crystal, symmetry, system, theory, high-frequency dielectric constant used as input to AMSET
Ag₃Au₃Ge₁₀P₁₂, "R3m, #160", "temperature: 900, bands: hse06, carriers: electrons, doping: 19", perturbation theory (r²SCAN), 17.9
As₄SiSnZn₂, "I4̄, #82", -, perturbation theory (r²SCAN), 12.1
PoSe2, P-3m1, "temperature: 300, bands: hse06, carriers: electrons, doping: 19", perturbation theory (r²SCAN), 18.0
rucklidgeite (PbBi2Te4), R-3m, -, perturbation theory (r²SCAN), 24.6
In4Ga4GeSiTe8, P-4, "temperature: 600, bands: hse06, carriers: electrons, doping: 19", perturbation theory (r²SCAN), 10.2
Ga2TeS2, I41md, -, perturbation theory (r²SCAN), 6.0
HK₃Te, "Pm3̄m, #221", "temperature: 900, bands: hse06, carriers: holes, doping: 19", perturbation theory (r²SCAN), 3.5
Tl2PbS2, R-3m, "temperature: 900, bands: hse06, carriers: holes, doping: 19", perturbation theory (r²SCAN), 12.9
BeCu₂GeS₄, "I4̄, #82", "temperature: 600, bands: hse06, carriers: holes, doping: 19", perturbation theory (r²SCAN), 7.9
Cu₂MgSiTe₄, "I4̄2m, #121", -, perturbation theory (r²SCAN), 9.2
Cu₂O₁₁Ta₄, "C2/c, #15", -, perturbation theory (r²SCAN), 5.9
Bi₃S₆Sc, "R3̄, #148", -, perturbation theory (r²SCAN), 9.5